First-principles data

With PBEsol, we obtain for CO2 (P43212) a cell volume of 90.82 Å³ and a number of formula units Z of 4. Calculations on monoclinic Ra2OIF (C2/m) with r²SCAN+rVV10 yield a unit cell volume (Z = 4) of 614.8 Å³. Calculations on tetragonal Al2GeSe (I-42d) with r2SCAN yield a unit cell volume (Z = 4) of 379.2 Å³ and a volume per atom of 23.70 Å³. With PBEsol, we obtain for monoclinic InAl3As2Sb2 (Cm) a volume of the unit cell of 433.7 Å³, a number of formula units Z of 2 and a volume per atom of 27.10 Å³. With r²SCAN+rVV10, we obtain for triclinic PbCuO(OH)5 (P1) a cell volume V of 112.1 Å³, a number of atoms in the cell of 13 and a volume per atom of 8.620 Å³. Calculations on cubic Cs2HgS (Fm-3m) with PBE yield a unit cell volume of 630.4 Å³ and a number of formula units Z of 4. With PET-OMAD-S (machine-learned potential), we obtain for tetragonal Sr2BrCl3 (P-4m2) a unit-cell volume of 172.4 Å³ and a number of atoms in the cell of 6. With AM05, we obtain for tetragonal CaAgSiGe2 (I4mm) a unit cell volume (10 atoms) of 200.0 Å³. Calculations on TlSe-type InGaTe2 with r2SCAN yield a unit cell volume of 494.5 Å³, a number of formula units Z of 4 and a volume per atom of 30.91 Å³. With PBEsol, we obtain for orthorhombic YLaSi2 (Amm2) a cell volume of 184.5 Å³ and a number of atoms in the cell of 8. Calculations on cubic PbCrO3 (Pm-3m) with PBEsol (remark: not the ground state) yield a cell volume of 56.10 Å³ and a number of formula units Z of 1. Calculations on trigonal Rb2CuVBr6 (P-3m1) with r²SCAN+U+rVV10 yield a cell volume (Z = 1) of 285.1 Å³ and a volume per atom of 28.51 Å³.